Simulation summary

tetragonal Co-Ag-Al compound Co4AgAl5 in P4/mmm was studied in HSE03 (remark: doubtful), where its cell volume V equals 126.1 Å³ and its number of atoms in the cell equals 10. Within SG4, orthorhombic NaLi2Zr3Rh3Sn3 in Imm2 is found to have a cell volume V of 404.0 Å³, a number of formula units Z of 2 and a volume per atom of 16.83 Å³. cubic Sr-Pt-Sn compound SrPtSn in P213 was studied in DFT (LDA), where its cell volume V (12 atoms) equals 323.3 Å³ and its volume per atom equals 26.94 Å³. Pb6Hg2TeSSe6 in I4mm was studied in DFT-r2SCAN, where its cell volume V (32 atoms) equals 913.4 Å³. monoclinic sodium thorium tin selenide (Na2ThSnSe4) in P2/m was studied in r²SCAN+rVV10, where its cell volume V (8 atoms) equals 216.2 Å³. Within BLYP, tetragonal iron germanide (Fe2Ge3) in P-4c2 is found to have a cell volume V (20 atoms) of 296.6 Å³. monoclinic AlB7N8 in Cm was studied in DFT-PBE, where its cell volume V equals 207.7 Å³ and its number of formula units Z equals 2. Within PET-MAD-S 1.6 (machine-learned potential), rhombohedral yttrium scandium selenide (YScSe2) in R3m is found to have a cell volume V (hexagonal axes, Z = 3) of 266.0 Å³. Within r²SCAN+rVV10, CuZn2GaTe4 in I-42m is found to have a cell volume V (Z = 2) of 440.0 Å³. orthorhombic scandium indium telluride (ScInTe3) in Cmc21 was studied in HSE06+D3, where its cell volume V (Z = 4) equals 617.4 Å³. spinel MgIn2O4 in Fd-3m was studied in MACE-MPA-0 (machine-learned potential), where its cell volume V equals 737.4 Å³ and its number of atoms in the cell equals 56. cubic Na-Tl-In compound Na2TlIn in F-43m was studied in PET-OMat-S (machine-learned potential), where its cell volume V equals 435.9 Å³ and its number of formula units Z equals 4. Within PW91, antifluorite disodium telluride is found to have a cell volume V (12 atoms) of 393.4 Å³. Within DFT-r2SCAN, trigonal yttrium aluminum fluoride (Y2AlF9) in P-3m1 is found to have a cell volume V of 206.2 Å³ and a number of atoms in the cell of 12. Within DFT-PBEsol, tetragonal BaCa3Sb2O in I4mm is found to have a cell volume V (14 atoms) of 385.1 Å³. rhombohedral HgGaSbTe in R3m was studied in DFT-r2SCAN, where its cell volume V (hexagonal axes) equals 383.0 Å³ and its number of atoms in the cell equals 12. Within r²SCAN+rVV10, tetragonal magnesium aluminum selenide (MgAl2Se4) in I-4 is found to have a cell volume V (14 atoms) of 351.7 Å³ and a volume per atom of 25.12 Å³. Within optB88-vdW, hexagonal molybdenum monophosphide is found to have a cell volume V of 29.47 Å³ and a number of formula units Z of 1. Within rVV10, Pb2SnI6 in P-3m1 is found to have a cell volume V (9 atoms) of 379.9 Å³. Within DFT-PBEsol, orthorhombic potassium scandium zirconium oxide (KScZr2O6) in Pmm2 is found to have a cell volume V of 141.6 Å³, a number of atoms in the cell of 10 and a volume per atom of 14.16 Å³. Within r²SCAN+D3(BJ)-ATM, Nb8Cu in I4/mmm is found to have a cell volume V (Z = 2) of 310.1 Å³. Within DFT-r2SCAN, monoclinic NiCo2Se4 in C2/m is found to have a cell volume V (14 atoms) of 229.1 Å³. monoclinic hafnium titanium nickel silicide (Hf2TiNiSi4) in Pm was studied in PET-OMat-S (machine-learned potential), where its cell volume V equals 126.0 Å³, its number of atoms in the cell equals 8 and its volume per atom equals 15.75 Å³. Within r²SCAN+SOC, orthorhombic Zr-Hf-Pd compound ZrHfPd2 in Cmmm is found to have a cell volume V of 147.3 Å³, a number of formula units Z of 2 and a volume per atom of 18.41 Å³. Within DFT-r2SCAN, orthorhombic ordered Ga0.6Al0.4Sb in Imm2 is found to have a cell volume V of 581.9 Å³ and a number of atoms in the cell of 20. AlLa in Pm-3m was studied in PET-OMat-S (machine-learned potential), where its cell volume V equals 54.97 Å³ and its number of formula units Z equals 1. monoclinic rubidium sodium magnesium chloride (RbNaMgCl4) in P21/c was studied in DFT-r2SCAN, where its cell volume V (28 atoms) equals 712.0 Å³. LiBrF6 in R-3m was studied in DFT-PBEsol (remark: doubtful), where its cell volume V (hexagonal axes, 24 atoms) equals 363.7 Å³. monoclinic ordered Cd0.8Hg0.2Te in Cm was studied in Stillinger-Weber (force field), where its cell volume V equals 678.5 Å³ and its number of atoms in the cell equals 20. monoclinic nickel iridium oxide (NiIr2O5) in Cm was studied in r²SCAN+U, where its cell volume V (32 atoms) equals 337.3 Å³ and its volume per atom equals 10.54 Å³. cubic tricesium antimonide in Pm-3m was studied in DFT-r2SCAN, where its cell volume V equals 202.2 Å³ and its number of formula units Z equals 1. Within DFT-HSE06, cubic Ta-Cu compound TaCu3 in Pm-3m is found to have a cell volume V of 55.39 Å³ and a number of atoms in the cell of 4.